Simulation summary

Task: estimate the PET-OMAD, harmonic, on a structure that the potential relaxed and DFT didn't result for rock-salt InTe (remark: without LO-TO splitting).
Answer: highest optical phonon frequency at Γ 88 cm-1

Task: estimate the r2SCAN+rVV10 result for Cs2Li2CdCl6 (C2/m).
Answer: energy above the convex hull 61 meV/atom, E_coh per atom 3.26 eV atom⁻¹ and mass density 3.23 g/cc

Task: estimate the HSE06 result for TlNiO3 (P21/c).
Answer: theoretical minimum direct band gap 1.40 eV and theoretical E_gap with SO coupling 1.13 eV

Task: estimate the r²SCAN result for HfO2 (Pbcn).
Answer: mass density 9.51 g/cc and E_coh per atom 7.79 eV atom⁻¹
Measurements on HfO2 (phase not stated) find a density of 10.2 g/cm³ and a cohesive energy of 7.98 eV per atom (atomization enthalpy at 298 K, from measured heats, thermochemical cycle).

Task: estimate the r²SCAN result for LaY2P3 (P-3m1).
Answer: theoretical energy band gap 0.00 eV

Q: What does r²SCAN give for Y6Al7 (R-3m)?
A: The nearest-neighbour Al–Al distance is 2.80 Å and the nearest-neighbour Y–Y distance is 3.08 Å.

Task: estimate the r2SCAN+U result for K5CuO2(O2) (Cccm).
Answer: formation energy per atom -1.15 eV atom⁻¹

Q: What does r2SCAN + SOC give for electrons as charge carriers in Cu4SnP10 (R3m) (remark: The undoped crystal's own electrons and holes change the coefficient by 10 μV/K or more up to 10¹⁹ per cm³ at 900 K, and the second set's often at heavier doping and lower temperature too. Those values hang on the gap, and on giving electrons and holes the same relaxation time. r2SCAN usually makes a gap too narrow. HSE06 gives these bands a gap of 1.04 eV)?
A: The peak τ-scaled power factor σS²/τ at room temperature is 11 ×10¹⁰ W/(m K² s), the peak τ-scaled power factor σS²/τ at 600 K is 36 ×10¹⁰ W/(m K² s) and the peak τ-scaled power factor σS²/τ at 900 K is 62 ×10¹⁰ W/(m K² s).

Task: estimate the r2SCAN+rVV10 shifted to the HSE06 gap result for Ba3AsN (P63/mmc).
Answer: refractive index at 589 nm (E ⊥ c) 3.58 and index of refraction along c at a wavelength of 589 nm 3.53

Q: What does r²SCAN give for the (11-21) surface of Mg3PdAu2Ga3 (P-62m) (ending in 2 Au over 2 Mg)?
A: The electron work function is 4.01 eV.

Q: What does r2SCAN+rVV10 give for manganese at the silver position in Ag2HgSnSe2Te2 (C2) (substitution level 1/8) (remark: doubtful: the moment doesn't fit the electron count, so bands are partly filled on this k-mesh)?
A: The net spin magnetization integrated over the cell is 4.631 Bohr magnetons and the largest on-site spin moment is 4.386 Bohr magnetons.

Q: What does r2SCAN+U give for CrWF6 (R-3) (at a temperature of 300 K)?
A: The phonon frequency below which 50% of the heat is carried for a grain size of 100 nm is 64 cm-1 and the phonon frequency below which 90% of the heat is carried for a grain size of 100 nm is 162 cm-1.

Task: estimate the PET-OMat-S (machine-learned potential) result for PbCdSn2Se4 (C2/m).
Answer: lowest zone-center optical phonon frequency (negative if imaginary) 24.58 cm-1

Task: estimate the r²SCAN result for Er4Co3Ga16 (P4/mmm).
Answer: abs. cross section per particle volume (small sphere in water, 400–700 nm) 9.4 μm²/μm³ and abs. cross section per particle volume (small sphere in water, 700–1350 nm) 3.2 μm²/μm³

Task: estimate the optPBE-vdW result for Kr (Pm-3n) (pressure: 6 GPa).
Answer: lowest zone-center optical phonon frequency (negative if imaginary) 44.20 cm-1

Q: What does PBEsol give for InAl4P4As (R3m) (uniaxially strained by +2% along [1-100], zero transverse strain)?
A: The theoretical energy band gap is 1.12 eV.